Calculations on HfTeS<sub>4</sub> [C2/m] with r²SCAN+rVV10 yield a Hf–S nearest-neighbor distance of 2.56 Å and a Te–S nearest-neighbor distance of 2.64 Å.

With DFT-r2SCAN, we obtain for PdAu<sub>6</sub>In<sub>2</sub> [C2/m] a Pd–In nearest-neighbor distance of 2.81 Å, an Au–In nearest-neighbor distance of 2.86 Å and a shortest Au–Au distance of 2.89 Å.

With DFT-r2SCAN, we obtain for Na<sub>3</sub>OsN<sub>2</sub> [P2<sub>1</sub>/c] an Os–N nearest-neighbor distance of 1.76 Å and a Na–N nearest-neighbor distance of 2.42 Å.

Calculations on Mg<sub>2</sub>Ir<sub>3</sub>Zn<sub>6</sub> [C2/m] with DFT-r2SCAN yield a shortest Zn–Zn distance of 2.57 Å, an Ir–Zn nearest-neighbor distance of 2.62 Å and a Mg–Zn nearest-neighbor distance of 2.68 Å.

Calculations on TlCuUS<sub>3</sub> [Cmcm] with DFT-r2SCAN yield a Cu–S nearest-neighbor distance of 2.29 Å, a U–S nearest-neighbor distance of 2.72 Å and a Tl–S nearest-neighbor distance of 3.30 Å.

With r²SCAN+rVV10, we obtain for NaCa2Al4(CO3)4(OH)8Cl [P4/nmm] a H–O nearest-neighbor distance of 0.97 Å, a C–O nearest-neighbor distance of 1.27 Å, an Al–O nearest-neighbor distance of 1.85 Å, a H–Cl nearest-neighbor distance of 2.16 Å, a Ca–O nearest-neighbor distance of 2.33 Å and a Na–O nearest-neighbor distance of 2.40 Å.

Calculations on LaNi<sub>9</sub>Si<sub>4</sub> [I4/mcm] with DFT-r2SCAN yield a Ni–Si nearest-neighbor distance of 2.30 Å, a shortest Ni–Ni distance of 2.36 Å and a La–Ni nearest-neighbor distance of 3.15 Å.

Calculations on La<sub>6</sub>Ga<sub>2</sub>Al [Immm] with DFT-r2SCAN yield a shortest Ga–Ga distance of 2.59 Å, a La–Ga nearest-neighbor distance of 3.10 Å and a La–Al nearest-neighbor distance of 3.29 Å.

Calculations on NaInGa<sub>2</sub>Cl<sub>8</sub> [P-3] with r²SCAN+rVV10 yield a Ga–Cl nearest-neighbor distance of 2.18 Å, a Na–Cl nearest-neighbor distance of 2.74 Å and an In–Cl nearest-neighbor distance of 3.59 Å.

Calculations on La<sub>2</sub>YAg<sub>2</sub> [P4/mbm] with DFT-r2SCAN yield a shortest Ag–Ag distance of 3.00 Å, a La–Ag nearest-neighbor distance of 3.17 Å and an Y–Ag nearest-neighbor distance of 3.39 Å.

With r²SCAN+rVV10, we obtain for ReH<sub>2</sub>Cl<sub>6</sub> [C2/c] a H–Cl nearest-neighbor distance of 1.30 Å and a Re–Cl nearest-neighbor distance of 2.26 Å.

With r²SCAN+U, we obtain for Mn13FeSi2O22 [P-3m1] a Si–O nearest-neighbor distance of 1.62 Å, a Mn–O nearest-neighbor distance of 1.89 Å and a Fe–O nearest-neighbor distance of 2.11 Å.

Calculations on CaZnAl [C2/m] with DFT-r2SCAN yield a Zn–Al nearest-neighbor distance of 2.62 Å and a Ca–Zn nearest-neighbor distance of 3.10 Å.

With r²SCAN+U+rVV10, we obtain for NaFe<sub>2</sub>(SO<sub>3</sub>)<sub>2</sub>(OH)·H<sub>2</sub>O [P-1] a H–O nearest-neighbor distance of 0.98 Å, a S–O nearest-neighbor distance of 1.52 Å, a Fe–O nearest-neighbor distance of 2.04 Å and a Na–O nearest-neighbor distance of 2.36 Å.

Calculations on Sr<sub>2</sub>Au<sub>6</sub>ZnAl [C2/m] with DFT-r2SCAN yield an Au–Al nearest-neighbor distance of 2.56 Å, an Au–Zn nearest-neighbor distance of 2.59 Å and a Sr–Au nearest-neighbor distance of 3.22 Å.

With r²SCAN+rVV10, we obtain for K<sub>2</sub>MgGeTe<sub>4</sub> [I-42m] a Ge–Te nearest-neighbor distance of 2.61 Å, a Mg–Te nearest-neighbor distance of 2.82 Å and a K–Te nearest-neighbor distance of 3.56 Å.